Computed values

- CrB4 (chromium tetraboride) (space group Immm), (001) in-plane biaxial strain of +0.8%: r²SCAN (remark: without LO-TO splitting) highest phonon wavenumber at q = 0 (without LO–TO splitting) 953 cm^-1
- ordered In0.125Ga0.875P (space group R3m): SOGGA (remark: doubtful: it includes the strain energy of another functional's geometry) formation energy per atom -0.3 eV per atom
- Pt2Cu3Zn3 (space group Pmmm): r²SCAN modulus of rigidity 58.2 GPa, elastic modulus 157 GPa, Poisson's ratio σ 0.35, density 12.3 g/cc, hydrostatic bulk modulus 172 GPa, universal anisotropy index A^U 0.78
- Y3RuIr2In2Sn (space group Amm2): r²SCAN resistivity–mean free path product along the worst axis 31.6 ×10⁻¹⁶ Ω m²